Calculated properties

crystal	symmetry	theory	quadrupole coupling size (Hf) [MHz]	highest NQR line (Hf) [MHz]
Tl3Mn2HfTe6	C2/m	r2SCAN+rVV10	88.1	18.9